{"compound": "monoclinic KH2PO3S", "space_group": "Cm, monoclinic", "system": "+3% biaxial strain in the (001) plane", "method": "DFT-PBEsol", "calculated smallest direct gap [eV]": 4.525}
{"compound": "orthorhombic Zn2Pb3CdO6", "space_group": "Cmm2, orthorhombic", "method": "GW (G0W0 from r²SCAN)", "calculated smallest direct gap [eV]": 2.189}
{"compound": "wurtzite MgS", "space_group": "P63mc", "system": "started as wurtzite", "method": "DFT-HSE06", "calculated smallest direct gap [eV]": 4.538}
{"compound": "monoclinic Sr2SiF8", "space_group": "C2/m, monoclinic", "method": "r²SCAN+D3(BJ)", "calculated smallest direct gap [eV]": 7.642}
{"compound": "reidite (ZrSiO4)", "space_group": "I4_1/a, tetragonal", "system": "at 8 GPa", "method": "DFT-PBEsol", "calculated smallest direct gap [eV]": 4.416}
{"compound": "monoclinic ordered Cd0.5Hg0.5S", "space_group": "P2_1/m, monoclinic", "method": "DFT (LDA)", "calculated smallest direct gap [eV]": 0.531}
{"compound": "triclinic Te2O3F2", "space_group": "P-1, triclinic", "method": "LDA (VWN)", "calculated smallest direct gap [eV]": 3.473}
{"compound": "orthorhombic AlGaPSb", "space_group": "I2_12_12_1, orthorhombic", "method": "M05-2X", "calculated smallest direct gap [eV]": 2.935}
{"compound": "Ba4B2O6BrCl", "space_group": "P3m1", "method": "DFT-PBEsol", "calculated smallest direct gap [eV]": 3.570}
{"compound": "Hf2TiSSe5", "space_group": "P3m1", "system": "+1% biaxial strain in the (0001) plane", "method": "DFT (LDA)", "remark": "doubtful: the gap is so narrow that the bands may be crossed or inverted", "calculated smallest direct gap [eV]": 0.182}
{"compound": "trigonal Al2InNAs2", "space_group": "P3m1, trigonal", "system": "-1.5% biaxial strain in the (0001) plane", "method": "SCAN0", "calculated smallest direct gap [eV]": 0.904, "energy difference ΔE with respect to the unstrained lattice [meV/atom]": 6.496, "mean in-plane stress σ_∥ (positive = tensile) [GPa]": -3.345}
{"compound": "hexagonal TlIn2RbSe4", "space_group": "P-6m2, hexagonal", "system": "-1% biaxial strain in the (10-10) plane", "method": "DSH+SOC", "calculated smallest direct gap [eV]": 1.794}
{"compound": "tetragonal CGe2Si5", "space_group": "I-42m, tetragonal", "method": "DFT (LDA)", "remark": "doubtful: the gap is so narrow that the bands may be crossed or inverted", "calculated smallest direct gap [eV]": 0.291}
{"compound": "tetragonal Hg2Cd2MgTe5", "space_group": "I-4m2, tetragonal", "system": "-2% uniaxial strain along [001]", "method": "DFT-HSE06", "calculated smallest direct gap [eV]": 1.003, "energy difference ΔE with respect to the unstrained lattice [meV/atom]": 1.096, "uniaxial stress (+ tensile, − compressive) [GPa]": -0.468}
{"compound": "ZrSi3O8", "space_group": "Cmmm", "method": "DFT (LDA)", "calculated smallest direct gap [eV]": 2.780}
{"compound": "rhombohedral CaGeF6", "space_group": "R-3, rhombohedral", "method": "DFT-PBEsol", "calculated smallest direct gap [eV]": 6.378}